According to r2SCAN shifted to the HSE06 gap, Cu3InO6 [Cmmm] has a calculated excess of the optical onset over the energy gap of 0.08 eV, an optical absorption edge at 10 μm⁻¹ (direct transitions only) of 2.33 eV, a linear absorption coefficient (direct transitions, 589 nm) of 3.7 per μm and a photovoltaic efficiency limit of a 0.5 μm film from direct optical transitions of 23.2 %.
At the r2SCAN shifted to the HSE06 gap level, Ba3In2TeO9 [#71] shows a calculated excess of the optical onset over the energy gap of 0.83 eV, an optical absorption edge at 10 μm⁻¹ (direct transitions only) of 4.62 eV, a linear absorption coefficient (direct transitions, 589 nm) of 0.00 per μm and a photovoltaic efficiency limit of a 0.5 μm film from direct optical transitions of 8.1 %.
At the r2SCAN+rVV10 shifted to the HSE06 gap level, K3Sm2AcTe6 [#12] (remark: 4f levels left out) shows a calculated excess of the optical onset over the energy gap of 0.65 eV, an optical absorption edge at 10 μm⁻¹ (direct transitions only) of 2.91 eV, a linear absorption coefficient (direct transitions, 589 nm) of 0.00 per μm and a photovoltaic efficiency limit of a 0.5 μm film from direct optical transitions of 6.2 %.
According to r2SCAN+rVV10 shifted to the HSE06 gap, C16H12BrN3S [#2] has a calculated excess of the optical onset over the energy gap of 0.10 eV, an optical absorption edge at 10 μm⁻¹ (direct transitions only) of 1.83 eV and a photovoltaic efficiency limit of a 0.5 μm film from direct optical transitions of 21.6 %.
At the r2SCAN+rVV10 shifted to the HSE06 gap level, gamma-NaAsSe2 [#7] shows a calculated excess of the optical onset over the energy gap of 0.20 eV, an optical absorption edge at 10 μm⁻¹ (direct transitions only) of 2.47 eV, a linear absorption coefficient (direct transitions, 589 nm) of 2.6 per μm and a photovoltaic efficiency limit of a 0.5 μm film from direct optical transitions of 21.4 %.
According to r2SCAN+U+rVV10 shifted to the HSE06 gap, KCuCoCl5 [#15] has a calculated excess of the optical onset over the energy gap of 0.04 eV, a linear absorption coefficient (direct transitions, 589 nm) of 0.00 per μm and a photovoltaic efficiency limit of a 0.5 μm film from direct optical transitions of 16.7 %.
At the r2SCAN+rVV10 shifted to the HSE06 gap level, BaAg2GeSe2S2 [#42] shows a calculated excess of the optical onset over the energy gap of 1.26 eV, an optical absorption edge at 10 μm⁻¹ (direct transitions only) of 2.99 eV, a linear absorption coefficient (direct transitions, 589 nm) of 0.064 per μm and a photovoltaic efficiency limit of a 0.5 μm film from direct optical transitions of 5.8 %.
At the r2SCAN+rVV10 shifted to the HSE06 gap level, K2Cd2TeSe2 [#12] shows a calculated excess of the optical onset over the energy gap of 1.11 eV, an optical absorption edge at 10 μm⁻¹ (direct transitions only) of 2.99 eV, a linear absorption coefficient (direct transitions, 589 nm) of 0.91 per μm and a photovoltaic efficiency limit of a 0.5 μm film from direct optical transitions of 18.3 %.
According to r2SCAN+rVV10 shifted to the HSE06 gap, C2H6Ag2N12 [#15] has a calculated excess of the optical onset over the energy gap of 0.35 eV, an optical absorption edge at 10 μm⁻¹ (direct transitions only) of 2.27 eV, a linear absorption coefficient (direct transitions, 589 nm) of 1.7 per μm and a photovoltaic efficiency limit of a 0.5 μm film from direct optical transitions of 14.9 %.
According to r2SCAN shifted to the HSE06 gap+SOC, bismuth triselenide [#12] has a calculated excess of the optical onset over the energy gap of 0.15 eV, an optical absorption edge at 10 μm⁻¹ (direct transitions only) of 1.38 eV, a linear absorption coefficient (direct transitions, 589 nm) of 40 per μm and a photovoltaic efficiency limit of a 0.5 μm film from direct optical transitions of 17.6 %.
At the r2SCAN shifted to the HSE06 gap level, GaAlP2 [I-42d] shows a calculated excess of the optical onset over the energy gap of 1.09 eV, an optical absorption edge at 10 μm⁻¹ (direct transitions only) of 3.75 eV, a linear absorption coefficient (direct transitions, 589 nm) of 0.00 per μm and a photovoltaic efficiency limit of a 0.5 μm film from direct optical transitions of 1.3 %.
At the r2SCAN+rVV10 shifted to the HSE06 gap level, Na2RuBr6 [#14] shows a calculated excess of the optical onset over the energy gap of 0.02 eV, an optical absorption edge at 10 μm⁻¹ (direct transitions only) of 1.76 eV, a linear absorption coefficient (direct transitions, 589 nm) of 0.48 per μm and a photovoltaic efficiency limit of a 0.5 μm film from direct optical transitions of 27.1 %.
At the r2SCAN shifted to the HSE06 gap level, Bi4Ru2O11 [P-1] shows a calculated excess of the optical onset over the energy gap of 0.09 eV, an optical absorption edge at 10 μm⁻¹ (direct transitions only) of 1.89 eV, a linear absorption coefficient (direct transitions, 589 nm) of 16 per μm and a photovoltaic efficiency limit of a 0.5 μm film from direct optical transitions of 29.4 %.
According to r2SCAN+rVV10 shifted to the HSE06 gap, CsBiMgSe3 [P21/m] has a calculated excess of the optical onset over the energy gap of 0.30 eV, an optical absorption edge at 10 μm⁻¹ (direct transitions only) of 2.87 eV, a linear absorption coefficient (direct transitions, 589 nm) of 0.00 per μm and a photovoltaic efficiency limit of a 0.5 μm film from direct optical transitions of 10.0 %.
According to r2SCAN+rVV10 shifted to the HSE06 gap, CuHgSI [#33] has a calculated excess of the optical onset over the energy gap of 0.07 eV, an optical absorption edge at 10 μm⁻¹ (direct transitions only) of 2.66 eV, a linear absorption coefficient (direct transitions, 589 nm) of 3.5 per μm and a photovoltaic efficiency limit of a 0.5 μm film from direct optical transitions of 24.8 %.
According to r2SCAN+rVV10 shifted to the HSE06 gap, SrSn3Te4 [Cmmm] has a calculated excess of the optical onset over the energy gap of 0.19 eV, an optical absorption edge at 10 μm⁻¹ (direct transitions only) of 1.21 eV, a linear absorption coefficient (direct transitions, 589 nm) of 68 per μm and a photovoltaic efficiency limit of a 0.5 μm film from direct optical transitions of 13.3 %.
At the r2SCAN+rVV10 shifted to the HSE06 gap level, CeAg3Cl7 [#8] shows a calculated excess of the optical onset over the energy gap of 0.12 eV, an optical absorption edge at 10 μm⁻¹ (direct transitions only) of 1.63 eV, a linear absorption coefficient (direct transitions, 589 nm) of 15 per μm and a photovoltaic efficiency limit of a 0.5 μm film from direct optical transitions of 29.8 %.
According to r2SCAN+U shifted to the HSE06 gap, SrV4O10 [#8] has a calculated excess of the optical onset over the energy gap of 0.17 eV, an optical absorption edge at 10 μm⁻¹ (direct transitions only) of 1.87 eV and a photovoltaic efficiency limit of a 0.5 μm film from direct optical transitions of 25.3 %.
At the r2SCAN+U shifted to the HSE06 gap level, Ni3PaO6 [#146] shows a calculated excess of the optical onset over the energy gap of 0.14 eV, an optical absorption edge at 10 μm⁻¹ (direct transitions only) of 1.73 eV, a linear absorption coefficient (direct transitions, 589 nm) of 35 per μm and a photovoltaic efficiency limit of a 0.5 μm film from direct optical transitions of 26.8 %.
At the r2SCAN+rVV10 shifted to the HSE06 gap level, C16H12F3NO2 [#2] shows a calculated excess of the optical onset over the energy gap of 0.00 eV, an optical absorption edge at 10 μm⁻¹ (direct transitions only) of 4.25 eV, a linear absorption coefficient (direct transitions, 589 nm) of 0.00 per μm and a photovoltaic efficiency limit of a 0.5 μm film from direct optical transitions of 8.8 %.
At the r2SCAN+rVV10 shifted to the HSE06 gap level, RbCuThSe3 [#63] shows a calculated excess of the optical onset over the energy gap of 0.46 eV, an optical absorption edge at 10 μm⁻¹ (direct transitions only) of 3.52 eV, a linear absorption coefficient (direct transitions, 589 nm) of 0.00 per μm and a photovoltaic efficiency limit of a 0.5 μm film from direct optical transitions of 4.6 %.
At the r2SCAN shifted to the HSE06 gap level, TlGaSb2O8 [#65] shows a calculated excess of the optical onset over the energy gap of 0.79 eV, an optical absorption edge at 10 μm⁻¹ (direct transitions only) of 4.00 eV, a linear absorption coefficient (direct transitions, 589 nm) of 0.00 per μm and a photovoltaic efficiency limit of a 0.5 μm film from direct optical transitions of 5.9 %.
According to r2SCAN+rVV10 shifted to the HSE06 gap, Cs3ScU2Te6 [C2/m] has a calculated excess of the optical onset over the energy gap of 0.04 eV, an optical absorption edge at 10 μm⁻¹ (direct transitions only) of 1.29 eV, a linear absorption coefficient (direct transitions, 589 nm) of 2.5 per μm and a photovoltaic efficiency limit of a 0.5 μm film from direct optical transitions of 31.3 %.
At the r2SCAN shifted to the HSE06 gap level, CuRuO3F [#2] shows a calculated excess of the optical onset over the energy gap of 0.33 eV, an optical absorption edge at 10 μm⁻¹ (direct transitions only) of 2.54 eV, a linear absorption coefficient (direct transitions, 589 nm) of 0.00 per μm and a photovoltaic efficiency limit of a 0.5 μm film from direct optical transitions of 13.9 %.